r2SCAN+U+rVV10 predicts that monoclinic Cr2MoO8 (Cm) has a maximum spin moment within an atomic sphere of 0.79 Bohr magnetons.

r2SCAN predicts that tetragonal CrB (I41/amd) has a maximum spin moment within an atomic sphere of 0.45 Bohr magnetons.

r2SCAN predicts that TiMnB4 (P6/mmm) has a maximum spin moment within an atomic sphere of 2.81 Bohr magnetons.

r2SCAN gives Sc2MnIr3 (P63/mmc) a maximum spin moment within an atomic sphere of 3.21 Bohr magnetons and a ΔE (lowest non-altermagnetic order minus lowest altermagnetic order) of -80 meV per magnetic atom.

r2SCAN predicts that monoclinic trivanadium tetrasulfide (V3S4) (C2/m) has a maximum spin moment within an atomic sphere of 1.84 Bohr magnetons.

r2SCAN+U gives triclinic Li4Cr3Ti2V3O16 (P1) a maximum spin moment within an atomic sphere of 2.38 Bohr magnetons.

r2SCAN+U gives monoclinic SrCu(TeO3)2 (C2/c) a maximum spin moment within an atomic sphere of 0.68 Bohr magnetons and a ΔE (lowest non-altermagnetic order minus lowest altermagnetic order) of -3.2 meV per magnetic atom.

r2SCAN predicts that orthorhombic Y3Sc4 (Immm) has a maximum spin moment within an atomic sphere of 0.49 Bohr magnetons.